{"compound": "Ga3ZrO6", "space_group": "P21/c", "method": "DFT (r2SCAN)", "net moment [μB per formula unit]": 0.00}
{"compound": "Tl2TiO3", "space_group": "Pnma", "method": "r2SCAN+U", "total spin moment per formula unit [μB]": 0.00}
{"compound": "KY2CuO4", "space_group": "P-3m1", "method": "r2SCAN+U", "magnetic moment per formula unit [μB]": 0.00}
{"compound": "La2IrI2", "space_group": "P-3m1", "method": "vdW-DF-cx", "total magnetic moment per formula unit [μB]": 0.00}
{"compound": "Ca2HfRuO6", "space_group": "C2/m", "method": "LAK", "remark": "another spin order may be lower", "net magnetic moment per formula unit [μB]": 2.0}
{"compound": "Sr2Cd17", "space_group": "R-3m", "method": "DFT (r2SCAN)", "net moment [μB per formula unit]": 0.00}
{"compound": "VAu7", "space_group": "Fm-3m", "method": "vdW-DF-cx", "total magnetic moment [μB/formula unit]": 3.42}
{"compound": "Eu2SiS4 (europium thiosilicate)", "space_group": "Fddd", "method": "DFT-PBE", "total magnetic moment per formula unit [μB]": 14.0}
{"compound": "VAu4", "space_group": "C2/m", "method": "optB88-vdW", "net moment per formula unit [μB]": 0.00}
{"compound": "Rh3Co2", "space_group": "R-3m", "method": "DFT-PBEsol", "remark": "other calculations of this phase find no net moment", "net moment [μB/formula unit]": 3.80}
{"compound": "FeB-type manganese monoboride", "method": "DFT (r2SCAN)", "magnetic moment [μB/formula unit]": 2.1}
{"compound": "Ba2Cu4Zr3S10", "space_group": "C2/m", "method": "r2SCAN+rVV10", "net moment [μB per formula unit]": 0.00}
{"compound": "Sc2IrCo", "space_group": "Fm-3m", "method": "HISS", "total magnetic moment [μB/formula unit]": 0.21}
{"compound": "Li2ReCl6", "space_group": "P-31m", "method": "hybrid DFT (HSE06)", "remark": "not the ground state", "total spin moment [μB per formula unit]": 3.00}
{"compound": "Li3Sc5Te8", "space_group": "R-3m", "method": "r2SCAN+rVV10", "net moment per formula unit [μB]": 0.00}
{"compound": "CsSrBr3", "space_group": "I4/mcm", "method": "r2SCAN+rVV10", "magnetic moment [μB per formula unit]": 0.00}